First-principles data

1. YbCu₂Si₂ in I4/mmm: DFT-HSE06 cell volume V 161.1 Å³, number of atoms in the cell 10, volume per atom 16.11 Å³
2. Fe₂Co₂PtNi in P4/mmm: PET-OMat-S (machine-learned potential) unit cell volume (Z = 1) 72.83 Å³
3. KIn₂CP in P4mm: DFT-PBE unit cell volume 131.5 Å³, number of atoms in the cell 5, volume per atom 26.30 Å³
4. Cs₅RbBr₆ in P2/m: PET-MAD-S 1.6 (machine-learned potential) unit cell volume 475.6 Å³, number of formula units Z 1
5. UCuGa in P63/mmc: MACE-MPA-0 (machine-learned potential) unit cell volume (6 atoms) 106.2 Å³
6. Y₅Zn₂Bi in I4/mcm: r2SCAN+rVV10 unit cell volume (32 atoms) 847.7 Å³
7. In₂NpCl₆ in P4₂/mnm: r2SCAN+U volume of the conventional unit cell (18 atoms) 651.8 Å³, volume per atom 36.21 Å³
8. YAl₃N₄ in R3̄m: DFT-PBEsol conventional cell volume (hexagonal axes, Z = 3) 234.5 Å³, volume per atom 9.769 Å³
9. Co2PtCu in Pmmm: EAM (force field) volume of the conventional unit cell 47.68 Å³, number of formula units Z 1, volume per atom 11.92 Å³
10. BaHfBi in I4/mmm: r2SCAN+rVV10 cell volume 436.6 Å³, number of formula units Z 4
11. hcp gold in P6₃/mmc: PET-MAD-S 1.6 (machine-learned potential) unit cell volume (2 atoms) 35.74 Å³, volume per atom 17.87 Å³
12. Eu₅Ge₃ in I4/mcm: DFT-r2SCAN unit cell volume (Z = 4) 924.8 Å³, volume per atom 28.90 Å³
13. lithium perchlorate in Pnma: RPBE unit cell volume (Z = 4) 339.1 Å³, volume per atom 14.13 Å³
14. Nb₆SnPb in Pm3̄: DFT-r2SCAN cell volume 151.0 Å³, number of formula units Z 1
15. Ti₂WRh in P4/mmm: DFT-HSE06 volume of the unit cell (4 atoms) 60.61 Å³, volume per atom 15.15 Å³
16. ErFe₂Co₃ in P6/mmm: DFT-r2SCAN unit cell volume 83.58 Å³, number of formula units Z 1
17. CsAu₃Se₂ in P3̄m1: r2SCAN+rVV10 conventional cell volume 175.8 Å³, number of formula units Z 1
18. Zr3Sn in Cmcm: DFT-r2SCAN unit cell volume 357.6 Å³, number of atoms in the cell 16
19. BiSc₂F₃ in P2/m: r2SCAN+rVV10 unit cell volume 1544 Å³, number of atoms in the cell 78, volume per atom 19.80 Å³
20. SiSe₃ in P2₁/c: r2SCAN+rVV10 unit cell volume (Z = 4) 429.3 Å³
21. CdSbInS₄ in I4̄: PET-OMAD-S (machine-learned potential) unit-cell volume (14 atoms) 369.2 Å³
22. Sn5Ge2Si3 in Imm2: DFT (LDA) unit cell volume (20 atoms) 524.8 Å³
23. Mg₃SSe₂ in I4̄m2: revPBE+D3(BJ) volume of the unit cell 298.3 Å³, number of formula units Z 2
24. KGdTe₂ in R3̄m: CAM-B3LYP unit cell volume (hexagonal axes, Z = 3) 441.3 Å³